Task: estimate the G0W0@r2SCAN result for BiO₃Sc [#15].
Answer: bandgap calculated with G0W0 4.18 eV

Q: What does G0W0@r2SCAN give for Rb2LiGaF6 [R-3m]?
A: The bandgap calculated with G0W0 is 11.56 eV.